Simulation summary

AgBS2 (R3c, no. 161) / r²SCAN (remark: signs depend on the cell's orientation) / second-order nonlinear coefficient d22 17.0 pm/V / second-order nonlinear coefficient d31 -9.83 pm/V / second-order nonlinear coefficient d33 -2.29 pm/V
YInSe2 (R3m, no. 160) / r²SCAN (remark: signs depend on the cell's orientation) / second-order nonlinear coefficient d22 24.8 pm/V / second-order nonlinear coefficient d33 -18.3 pm/V / second-order nonlinear coefficient d31 9.68 pm/V
La3InS6 (Cmc2_1, no. 36) / r²SCAN (remark: signs depend on the cell's orientation) / second-order nonlinear coefficient d33 -8.41 pm/V / second-order nonlinear coefficient d31 5.99 pm/V / second-order nonlinear coefficient d32 5.31 pm/V
La6MgSn2S14 (P3, no. 143) / r²SCAN (remark: signs depend on the cell's orientation) / second-order nonlinear coefficient d33 4.93 pm/V / second-order nonlinear coefficient d31 -4.43 pm/V / second-order nonlinear coefficient d22 0.34 pm/V / second-order nonlinear coefficient d11 -0.19 pm/V
Ga3Al2P3S3 (Pmm2) / r²SCAN (remark: signs depend on the cell's orientation) / second-order nonlinear coefficient d31 -20.2 pm/V / second-order nonlinear coefficient d32 18.0 pm/V / second-order nonlinear coefficient d33 -5.34 pm/V
ZnIn2Te2S2 (P1) / r²SCAN (remark: signs depend on the cell's orientation) / second-order nonlinear coefficient d14 49.2 pm/V / second-order nonlinear coefficient d23 -15.7 pm/V / second-order nonlinear coefficient d33 -14.4 pm/V / second-order nonlinear coefficient d16 8.09 pm/V / second-order nonlinear coefficient d12 7.40 pm/V / second-order nonlinear coefficient d32 -6.59 pm/V
ordered W0.5Mo0.5S2 (P-6m2, no. 187) / r²SCAN (remark: signs depend on the cell's orientation) / second-order nonlinear coefficient d22 -10.1 pm/V
KCa4(BO3)3 (Ama2) / r²SCAN (remark: signs depend on the cell's orientation) / second-order nonlinear coefficient d32 -0.61 pm/V / second-order nonlinear coefficient d33 0.29 pm/V / second-order nonlinear coefficient d31 0.27 pm/V
BaSr2In2O6 (I4mm, no. 107) / r²SCAN (remark: signs depend on the cell's orientation) / second-order nonlinear coefficient d33 0.72 pm/V / second-order nonlinear coefficient d31 0.65 pm/V
Cu3NbTe3S (R3m) / r²SCAN (remark: signs depend on the cell's orientation) / second-order nonlinear coefficient d22 40.4 pm/V / second-order nonlinear coefficient d33 -11.9 pm/V / second-order nonlinear coefficient d31 6.92 pm/V
Ca2Al2SiO7 (P2_1, no. 4) / r²SCAN (remark: signs depend on the cell's orientation) / second-order nonlinear coefficient d22 0.27 pm/V / second-order nonlinear coefficient d14 0.20 pm/V / second-order nonlinear coefficient d23 -0.15 pm/V / second-order nonlinear coefficient d16 0.15 pm/V
RuSi4P4 (P1) / r²SCAN (remark: signs depend on the cell's orientation) / second-order nonlinear coefficient d22 -20.3 pm/V / second-order nonlinear coefficient d11 -17.2 pm/V / second-order nonlinear coefficient d32 -9.24 pm/V / second-order nonlinear coefficient d33 -8.04 pm/V / second-order nonlinear coefficient d14 -7.49 pm/V / second-order nonlinear coefficient d13 5.14 pm/V
ZnIn2SeS3 (P1, no. 1) / r²SCAN (remark: signs depend on the cell's orientation) / second-order nonlinear coefficient d14 22.8 pm/V / second-order nonlinear coefficient d23 2.31 pm/V / second-order nonlinear coefficient d32 2.03 pm/V / second-order nonlinear coefficient d12 1.87 pm/V / second-order nonlinear coefficient d11 1.72 pm/V / second-order nonlinear coefficient d22 1.29 pm/V
MgInAlSe4 (I-4, no. 82) / r²SCAN (remark: signs depend on the cell's orientation) / second-order nonlinear coefficient d14 18.1 pm/V / second-order nonlinear coefficient d31 1.56 pm/V